r²SCAN+D3(BJ)-ATM run on C6H6Br2N2O in P-1, no. 2, constrained to the C6H6I2N2O lattice (remark: doubtful) finished: electron band mass = 3.35 m0
G₀W₀@r²SCAN run on Sn2(AsO4)(PO4)(OH)2·2H2O in P1, no. 1 finished: calculated difference between the direct and fundamental G0W0 band gaps without excitonic effects = 0.02 eV
r²SCAN+rVV10 run on Cs5As2Cl2 in Cmce, no. 64 finished: formation energy = -1.35 eV per atom
r2SCAN run on CaAlGe in Pnma, no. 62 finished: ρλ along the worst axis = 53.2 ×10⁻¹⁶ Ω m²
r2SCAN run on TaPdAu2 in P21/m, no. 11 finished: modulus of the Ta atomic spin moment with SO coupling = 0.15 Bohr magnetons
r²SCAN+rVV10 run on Fr2Ag2HfSe4 in C222, no. 21 finished: me* along b = 0.27 m0, electron effective mass along a = 0.30 m0, electron effective mass along c = 0.37 m0
r2SCAN run on CoSnSb in Pmn21, no. 31 finished: antimony electric field gradient (Vzz) = -20.3 ×10²¹ V/m², antimony electric field gradient (EFG) asymmetry parameter = 0.55, magnitude of e²qQ/h at the Sb site = 266 MHz, maximum antimony nuclear quadrupole resonance (NQR) frequency = 75.9 MHz
r²SCAN+rVV10 run on Ir(111) bonded to TaC(001) (remark: this method failed its lab check) finished: work of interfacial separation per unit area = 3.76 J/m2, W_adh (upper limit 2 × metal surface energy) = 3.76 J/m2, contact angle θ = 73 °
r2SCAN run on Ca3Sc3Sn2TaO14 in P321 finished: electron band mass = 0.58 m0
r2SCAN run on Pd8InSe2 in Cm, no. 8 finished: DOS at EF = 0.44 per eV per atom
r2SCAN run on antifluorite K2O in Fm-3m, no. 225 finished: K phonon band center = 133 1/cm, O phonon band center = 230 1/cm
r²SCAN+rVV10 run on PbUTe2O8 in P21/c, no. 14 finished: shortest U–O bond length = 1.84 angstrom, shortest Te–O bond length = 1.87 angstrom, shortest Pb–O bond length = 2.31 angstrom
r²SCAN+rVV10 run on CaCd2ZnTe4 in I-4, no. 82 finished: calculated band gap Eg = 1.71 eV
r2SCAN run on Magnéli phase V6O11, (001) surface, top layer O, then O and 2 V finished: vertical relaxation of surface oxygen (negative towards the centre of the slab) = 0.14 angstrom
r2SCAN run on Sc3Co2Zn in P4/mmm, no. 123 finished: atomic volume = 16.6 Å³ per atom
r2SCAN run on Ti3NbC in C2/m, no. 12 finished: total magnetic moment per atom = 0.00 μB/atom
r2SCAN run on Sr2InOsO6 in P21/c, no. 14 finished: modulus of the Os atomic spin moment with SO coupling = 1.33 Bohr magnetons
PBEsol run on CdIn5Zn2 in I4/mmm, no. 139 finished: atomic volume = 22.3 Å³ per atom
HSE06 run on BaCuBi in I41md, no. 109 (remark: doubtful: it includes the strain energy of another functional's geometry) finished: formation energy = -0.69 eV per atom
r2SCAN run on CaCu2SiSe4 in I-42m, no. 121 finished: copper 3d occupation number per atom = 9.8, copper 3d band centre (filled states only, valence band top at zero) = -1.74 eV, silicon 3p occupation number per atom = 2.3, selenium 4p occupation number per atom = 4.8, selenium 4p band centre (filled states only, valence band top at zero) = -3.56 eV
HSE06 run on CaAl2Se2S2 in Cccm, no. 66, (011) surface, top layer SeS, then Al, from the bulk band edges finished: surface EA = 2.79 eV
r2SCAN run on LaV2Ir2 in I4/mmm, no. 139 finished: shortest V–Ir bond length = 2.47 angstrom, shortest La–Ir bond length = 3.31 angstrom
r2SCAN run on CuAu4Ga2 in R-3m finished: gallium electric field gradient (Vzz) = 0.04 ×10²¹ V/m², gallium electric field gradient (EFG) asymmetry parameter = 0.00, magnitude of e²qQ/h at the Ga site = 0.170 MHz, maximum gallium nuclear quadrupole resonance (NQR) frequency = 0.085 MHz
r²SCAN+rVV10 run on EuZn2Sb2 in P-3m1, no. 164 finished: ħω_p = 1.51 eV, square root of the mean-square Fermi velocity = 4.55 ×10⁵ m/s, ρ0 × λ = 110 ×10⁻¹⁶ Ω m², minimum unscreened plasma frequency = 0.86 eV, maximum plasma frequency = 1.75 eV, electrical resistivity times electron mean free path (ρ·λ) for transport along the best axis = 88.7 ×10⁻¹⁶ Ω m²